Ce3Nd5N8 (R-3m) by r2SCAN => N 2p orbital occupancy per atom 4.0, barycentre of the filled part of the N 2p band referenced to the Fermi energy -2.66 eV
AlNi4SbZr2 (P-3m1, trigonal) by r2SCAN => Sb 5s orbital occupancy per atom 1.5, barycentre of the filled part of the Sb 5s band referenced to the Fermi energy -10.87 eV, Sb 5p orbital occupancy per atom 3.7, barycentre of the filled part of the Sb 5p band referenced to the Fermi energy -4.41 eV
Cu15Pd2Y2 (R-3m, rhombohedral) by r2SCAN => Y 4d orbital occupancy per atom 2.1, barycentre of the filled part of the Y 4d band referenced to the Fermi energy -2.98 eV, Pd 4d orbital occupancy per atom 9.5, barycentre of the filled part of the Pd 4d band referenced to the Fermi energy -3.21 eV, Cu 3d orbital occupancy per atom 9.8, barycentre of the filled part of the Cu 3d band referenced to the Fermi energy -3.11 eV
CdIn5La2 (I4/mmm, tetragonal) by r2SCAN => In 5s orbital occupancy per atom 1.2, barycentre of the filled part of the In 5s band referenced to the Fermi energy -5.15 eV, In 5p orbital occupancy per atom 1.9, barycentre of the filled part of the In 5p band referenced to the Fermi energy -2.37 eV